Computed values

| Formula | Space group | Functional | Remark | Mixing energy relative to In5P3S3 and Tl5P3S3 in the Pmm2 structure [meV per atom] |
|---|---|---|---|---|
| Tl2In3P3S3 | Pm | B1WC | doubtful: it includes the strain energy of another functional's geometry | 4.676 |